According to the RPA on formation and cohesion (on r2SCAN's orbitals), indium nitride has an E_coh (RPA) of 3.66 eV per atom. When InN (P63mc) is measured, the cohesive energy is 3.86 eV per atom (heats of formation).
At the the RPA on formation and cohesion (on r2SCAN's orbitals) level, RhSn2 in I4/mcm shows an E_coh (RPA) of 4.56 eV per atom.
At the the RPA on formation and cohesion (on r2SCAN's orbitals) level, NbCu2 in P6/mmm shows an E_coh (RPA) of 4.51 eV per atom and a random-phase-approximation (RPA) formation energy of -0.02 eV per atom.
According to the RPA on formation and cohesion (on r2SCAN's orbitals), MgScHfTiO6 in R3 has an E_coh (RPA) of 6.52 eV per atom.
At the the RPA on formation and cohesion (on r2SCAN's orbitals) level, Co3Ga in P63/mmc shows an E_coh (RPA) of 3.88 eV per atom.
According to the RPA on formation and cohesion (on r2SCAN's orbitals), LiMg2CoFeS5 in P1 has an E_coh (RPA) of 3.72 eV per atom.
At the the RPA on formation and cohesion (on r2SCAN's orbitals) level, Sr3ZnAs2O9 in P-3m1 shows an E_coh (RPA) of 4.53 eV per atom.